Computed values

When P63/mmc InSe(0001) on Pnma BaI2(001) is calculated with r²SCAN+rVV10, the ideal work of separation is 0.206 J/m2, the shortest interfacial contact distance is 3.60 Å and the interface dipole potential step ΔV is -0.159 eV.

We ran r²SCAN+rVV10 on cubic Laves phase HfMo2 (111) deposited on hexagonal Ru (0001) and found that its ideal work of separation is 5.54 J/m2, its shortest interfacial contact distance is 2.63 Å and its ΔΦ (HfMo2 relative to Ru) is -0.445 eV.

We ran r²SCAN+rVV10 on orthorhombic NiSi (111) deposited on cubic ZrO2 (111) (remark: this method failed a lab check: work of separation) and found that its ideal work of separation is 1.43 J/m2.

We ran r²SCAN+rVV10 on I-42d AgInSe2(110) on F-43m ZnTe(110) and found that its ideal work of separation is 0.889 J/m2, its shortest interfacial contact distance is 2.42 Å and its interface dipole potential step ΔV is 0.200 eV.

When P2/c MgWO4(110) on Ia-3 In2O3(110) is calculated with r²SCAN+rVV10, the ideal work of separation is 1.99 J/m2, the shortest interfacial contact distance is 1.96 Å and the interface dipole potential step ΔV is 0.906 eV.

When Fm-3m Co(111) on F-43m CdSe(110), fit 2 is calculated with r²SCAN+rVV10 (remark: this method failed a lab check: work of separation), the ideal work of separation is 1.50 J/m2.

We ran r²SCAN+rVV10 on P63/mmc Al5C3N(0001) on Fd-3m Ge(110), fit 3 and found that its ideal work of separation is 0.523 J/m2, its shortest interfacial contact distance is 2.24 Å and its interface dipole potential step ΔV is -1.13 eV.

We ran r²SCAN+rVV10 on cubic YPt3 (100) deposited on orthorhombic SrH2 (011) (remark: this method failed a lab check: work of separation) and found that its ideal work of separation is 2.45 J/m2.

When cubic Ir (110) deposited on tetragonal Ga2AsP (100) [zincblende (110)] is calculated with r²SCAN+rVV10 (remark: this method failed a lab check: work of separation), the ideal work of separation is 3.86 J/m2.

When tetragonal SrHBr (001) deposited on matlockite-type PbBrF (001) is calculated with r²SCAN+rVV10, the ideal work of separation is 0.459 J/m2, the shortest interfacial contact distance is 3.42 Å and the interface dipole potential step ΔV is -0.0656 eV.

We ran r²SCAN+rVV10 on paraelectric BaAl2O4 (0001) deposited on cubic CdTe (110) and found that its ideal work of separation is 0.556 J/m2, its shortest interfacial contact distance is 2.30 Å and its interface dipole potential step ΔV is -0.663 eV.

We ran r²SCAN+rVV10 on I-42m Ag2ZnSnS4(001) on P42/nmc HfO2(001) and found that its ideal work of separation is 0.36 J/m2, its shortest interfacial contact distance is 2.49 Å and its interface dipole potential step ΔV is 0.22 eV.